Computed values

We ran PBEsol+DMFT at 600 K with a fixed double counting on VH2 in No. 139 and found that its magnetic ions' share of the states at the poorer edge of the gap by DMFT, taken as 0 if there is no gap or a wide band sets it is 0.00 % and its electronic heat capacity coefficient by DMFT is 6.3 mJ/(mol K²).
When TaMn in No. 166 is calculated with r2SCAN+DMFT at 600 K with a fixed double counting, the magnetic ions' share of the states at the poorer edge of the gap by DMFT, taken as 0 if there is no gap or a wide band sets it is 0.00 % and the electronic heat capacity coefficient by DMFT is 11.6 mJ/(mol K²).
When Y2Fe3CoSi4 in No. 115 (double counting: fixed, bands: r2scan, kelvin: 600) is calculated with r2SCAN+DMFT at 600 K with a fixed double counting, the magnetic ions' share of the states at the poorer edge of the gap by DMFT, taken as 0 if there is no gap or a wide band sets it is 0.00 % and the electronic heat capacity coefficient by DMFT is 36 mJ/(mol K²).
We ran PBEsol+DMFT at 600 K with a fixed double counting on V8Rh in No. 139 (double counting: fixed, bands: pbesol, kelvin: 600) and found that its magnetic ions' share of the states at the poorer edge of the gap by DMFT, taken as 0 if there is no gap or a wide band sets it is 0.00 % and its electronic heat capacity coefficient by DMFT is 34.2 mJ/(mol K²).